Formula  Space group  Method  Result
Ag2ZnSnS4  I-42m  HSE  cell volume V 371.6 Å³; number of formula units Z 2
RhCu$_3$  Immm  SG4  unit cell volume 96.30 Å³; number of formula units Z 2; volume per atom 12.04 Å³
BiTeCl  P63mc  revTPSS  volume of the unit cell (6 atoms) 223.0 Å³; volume per atom 37.16 Å³
AuFeRb$_2$Cl$_6$  C2/m  r²SCAN+U+rVV10  volume of the unit cell 523.0 Å³; number of formula units Z 2
CuLaBa$_3$As$_4$  P2/c  r²SCAN  cell volume V 2272 Å³; number of atoms in the cell 72
Fe3MoO6  P-1  r²SCAN+U  cell volume (20 atoms) 214.4 Å³
magnesium fluorozirconate (MgZrF$_6$)  P312  r²SCAN0  unit-cell volume 104.4 Å³; number of atoms in the cell 8; volume per atom 13.05 Å³
double perovskite YBa$_2$SbO$_6$  Fm$\bar{3}$m  HSE  volume of the conventional unit cell 595.6 Å³; number of atoms in the cell 40; volume per atom 14.89 Å³
ordered Hf$_{0.5}$Zr$_{0.5}$Se$_2$  R$\bar{3}$m  r²SCAN  unit-cell volume (hexagonal axes) 401.0 Å³; number of atoms in the cell 18
Hf2FeIr  Fm-3m  r²SCAN  unit cell volume (16 atoms) 267.2 Å³; volume per atom 16.70 Å³
BiTlO$_2$  P4mm  rev-vdW-DF2  cell volume 80.56 Å³; number of atoms in the cell 4; volume per atom 20.14 Å³
AgLa$_2$Si$_2$  C2/m  GGA-PBEsol  conventional cell volume 467.8 Å³; number of formula units Z 4